First-principles data

Compound, Symmetry, Case, measured, Functional, Remark, Result
Fe6CN2, C2/m, -, -, HSE06, -, calculated band gap 0.0 eV
monoclinic FeAs3O9, Cc, -, -, r2SCAN+U, -, bulk modulus 49 GPa
tetragonal Ti2CuGa, P4/mmm, -, -, r²SCAN, -, shear modulus 66 GPa; Young's modulus 169 GPa
tetragonal Y2Co2Zn, P4/mbm, -, -, r²SCAN, -, field gradient Vzz (Zn) 3.62 ×10²¹ V/m²; field gradient's asymmetry (Zn) 0.00; quadrupole coupling size (Zn) 10.7 MHz; highest NQR line (Zn) 3.21 MHz
tetragonal In2BiSe, I41/amd, -, -, r2SCAN+rVV10, -, states at Fermi level with spin-orbit coupling 0.30 per eV per atom
tetragonal Ba2Ag3ZnGa4, P-4m2, -, -, r²SCAN, -, volume 23 Å³ per atom
alpha-BiTaO4, -, -, -, r2SCAN's bands fitted to HSE06's (with spin-orbit coupling), -, "band gap of the bands used, in HSE06 with spin-orbit coupling 4.16 eV"
cubic Ba2InReO6, Fm-3m, -, -, r²SCAN, -, permittivity at 633 nm (ε1) 4.3; permittivity at 633 nm (ε2) 0.04
monoclinic ZrPt4S5Se5, Cm, "free-standing 2D crystal, 1 layer", -, HSE06+D3(BJ), -, mean electron mass 0.52 electron masses
tetragonal TiNi15Zn4, P4/mmm, -, -, r²SCAN, -, energy of formation -0.2 eV per atom
NaYRuH6, F-43m, "interstitial H, in the growth that favours it most", -, r2SCAN with HSE06 band edges, -, formation energy with Fermi level at valence band top (charge +1) -0.85 eV; formation energy with Fermi level at valence band top (charge -1) 5.71 eV
hexagonal YF3, P63/m, Hf atom occupying an Y lattice site, -, HSE06, -, transition level above valence band (+1/0) 8.38 eV; transition level below conduction band (+1/0) 2.05 eV; transition level above valence band (-2/-3) 10.39 eV; transition level below conduction band (-2/-3) 0.04 eV
orthorhombic LiNH2SO3, Pca21, -, -, r²SCAN, -, bulk over shear modulus 1.08; longitudinal sound speed 4.09 km/s; transverse sound speed 2.64 km/s; mean sound speed 2.90 km/s; Debye temperature 392 K; minimum lattice thermal conductivity 1.1 W/(m K)
CdSnO3, R3c, -, CdSnO3 (perovskite): band gap = 3.0 eV, HSE06, -, calculated band gap 2.5 eV
hexagonal Nb2Mn3Pd, P63/mmc, "Ag atom occupying a Pd lattice site, 1 in 6", -, TM, "doubtful: the average over energy may be far from the value at the Fermi level itself, and can even change the other way", density of states within about 0.4 eV of the Fermi level 0.954 states/eV per atom
monoclinic V2O3(SeO3)2, P21/c, "F atom occupying an O lattice site, site 4e at 0.06 0.54 0.84", -, r2SCAN+rVV10 with HSE06 band edges, further charges may be stable, transition level above valence band (+1/0) 2.60 eV; transition level below conduction band (+1/0) 0.70 eV
Al2TeS2, I41md, -, -, r2SCAN with spin–orbit coupling, -, valence spin splitting 70 meV; conduction spin splitting 12 meV; conduction spin splitting coefficient α 0.33 eV Å
monoclinic ZrO2, P21/c, interstitial Ta, -, HSE06, further charges may be stable, emission width at 300 K (electron capture at charge +5) 0.68 eV
Ca4CdIn3, I4/mmm, -, -, r²SCAN, -, net moment 0.0 μB per atom
monoclinic Cs2Li3I5, C2/m, -, -, r2SCAN and r2SCAN+rVV10, -, electronic permittivity 3.16; ionic permittivity 5.50; refractive index 1.78; birefringence 0.015; reflectance below the gap 0.078; electronic polarisability 37.9 Å³ per formula unit
orthorhombic BaIn2Te2S2, Cccm, -, -, HSE06, -, calculated band gap 2.5 eV
TmCo2B2C, I4/mmm, "(101) surface, ending in half a plane of Tm over Co", -, r²SCAN, -, surface energy 2.5 J/m²
orthorhombic ordered Si0.5Sn0.5, Fmmm, -, -, r2SCAN+SOC, doubtful: it includes the strain energy of another functional's geometry, energy of formation 0.3 eV per atom
monoclinic BaGa2SiO6, C2/c, -, -, r²SCAN, -, field gradient Vzz (Ba) -17.2 ×10²¹ V/m²; field gradient's asymmetry (Ba) 0.71; quadrupole coupling size (Ba) 98.2 MHz; highest NQR line (Ba) 53.1 MHz; field gradient Vzz (Ga) -7.73 ×10²¹ V/m²; field gradient's asymmetry (Ga) 0.98
orthorhombic CaMo2O4, Cmcm, -, -, r2SCAN+U, -, energy of formation -2.4 eV per atom
orthorhombic ScTiPd4, Cmcm, -, -, r²SCAN, -, permittivity at 633 nm (ε1) 6.3; permittivity at 633 nm (ε2) 24
CsZnAs3O6, R3, -, -, r²SCAN, -, mean electron mass 0.91 electron masses
YSi3, I4/mmm, "Mo substituting for Y (site 2 of 2), 25% Mo", -, r²SCAN, doubtful: the result may have an error that comes from the set-up or the analysis, mean distance from the doped site to its 12 nearest neighbours 2.984 Å
orthorhombic Zn2InTaN4, Pmn21, at 600 K, -, r²SCAN, -, median free path (heat carriers) 73 nm; median speed (heat carriers) 2.6 km/s; median lifetime (heat carriers) 25 ps
CeCo2Si2, I4/mmm, -, -, r²SCAN, -, states at the Fermi level 0.87 per eV per atom
perovskite CaRuO3, -, -, -, r²SCAN, -, mean on site force constant (Ca) 119 N/m; mean on site force constant (Ru) 412 N/m; mean on site force constant (O) 165 N/m
orthorhombic LiAgCuTaTe4, P222, -, -, HSE06, -, energy of formation -0.5 eV per atom